crystal; space group; method; remark; result
Pb2ScNbO6; C2/m; HSE06; -; "unit cell volume 265.7 Å³; number of formula units Z 2; volume per atom 13.28 Å³"
YMg3Ag2; P63/mmc; r2SCAN; -; "volume of the conventional unit cell 258.2 Å³; number of formula units Z 2"
calcite-type MnCO3; -; PBE; -; "cell volume (hexagonal axes) 315.3 Å³; number of formula units Z 6; volume per atom 10.51 Å³"
Ga3NSb2; Cm; PBEsol; -; "cell volume 257.8 Å³; number of formula units Z 2; volume per atom 21.48 Å³"
Ni3Cu3Sn2; Pm; PBE; -; "unit-cell volume (8 atoms) 109.4 Å³; volume per atom 13.68 Å³"
ScAlN2; R-3m; PBEsol; -; "cell volume (hexagonal axes) 116.9 Å³; number of formula units Z 3"
UFe2B6; Immm; r2SCAN; -; "conventional cell volume 159.1 Å³; number of atoms in the cell 18"
BaLaAuSi3; Amm2; PET-MAD-S 1.6 (machine-learned potential); -; "unit cell volume 578.9 Å³; number of formula units Z 4; volume per atom 24.12 Å³"
B2NP; R3m; GFN1-xTB (tight binding); -; "cell volume V (hexagonal axes) 213.6 Å³; number of atoms in the cell 24"
CsCdBr3; P63/mmc; PET-OMat-S (machine-learned potential); -; "cell volume 375.6 Å³; number of atoms in the cell 10"
TlThF5; P21/m; r2SCAN; -; unit cell volume (14 atoms) 226.0 Å³
InBiOF5; C2/m; SevenNet-0 (machine-learned potential); -; "unit cell volume 495.3 Å³; number of formula units Z 4"
AgCd; R-3; r2SCAN; -; volume of the unit cell (hexagonal axes, Z = 18) 718.6 Å³
AlB2N2P; Imm2; SevenNet-l3i5 (machine-learned potential); -; "unit-cell volume (12 atoms) 107.6 Å³; volume per atom 8.966 Å³"
MgSn3As2Br2; R3m; r2SCAN+rVV10; -; "unit cell volume (hexagonal axes) 675.6 Å³; number of formula units Z 3; volume per atom 28.15 Å³"
rock-salt LaTe; Fm-3m; r2SCAN+rVV10; -; "volume of the conventional unit cell 269.8 Å³; number of formula units Z 4; volume per atom 33.73 Å³"
Ag; Pmna; r2SCAN; -; volume of the unit cell (22 atoms) 384.1 Å³
Mn5Si3-type Zr5Si3; -; optB88-vdW; -; "volume of the conventional unit cell 309.3 Å³; number of atoms in the cell 16"
CoCu2Al2; I4/mmm; PBEsol; -; cell volume V (Z = 2) 127.5 Å³
LaScAl2O6; Imm2; MACE-MPA-0 (machine-learned potential); -; "volume of the unit cell (20 atoms) 210.9 Å³; volume per atom 10.54 Å³"
CoZrF6; R-3m; r2SCAN+U; -; "unit cell volume (hexagonal axes) 396.5 Å³; number of atoms in the cell 24; volume per atom 16.52 Å³"
Rb2NiO2; I4/mmm; r2SCAN+U; -; "volume of the conventional unit cell 225.9 Å³; number of formula units Z 2; volume per atom 22.59 Å³"
SnPtSSe3; Pm; PET-OMat-S+D3(BJ) (machine-learned potential); -; "unit cell volume (Z = 1) 130.6 Å³; volume per atom 21.77 Å³"
TaNb2B6; P6/mmm; r2SCAN; -; "unit cell volume 82.71 Å³; number of atoms in the cell 9"
Bi2TaSbO8; Cm; SevenNet-0 (machine-learned potential); -; "unit cell volume 339.8 Å³; number of formula units Z 2; volume per atom 14.16 Å³"
Fe3Pb; P63/mmc; r2SCAN; -; unit cell volume (Z = 2) 122.6 Å³
Rb2HgO2; R-3m; r2SCAN; -; "unit cell volume (hexagonal axes) 450.0 Å³; number of atoms in the cell 15; volume per atom 30.00 Å³"
rhombohedral GeTe; -; PBE; -; "conventional cell volume (hexagonal axes) 169.0 Å³; number of atoms in the cell 6"
La8Mg; I4/mmm; r2SCAN; -; "unit cell volume (Z = 2) 639.4 Å³; volume per atom 35.52 Å³"
In4SbAs3; P3m1; PBEsol; -; "volume of the conventional unit cell 236.4 Å³; number of formula units Z 1; volume per atom 29.55 Å³"
CrNi2Al; Pm-3m; PBEsol; not the ground state; unit cell volume (16 atoms) 186.7 Å³
Ge7Sn5; R3; GFN1-xTB (tight binding); -; "cell volume (hexagonal axes) 972.8 Å³; number of atoms in the cell 36"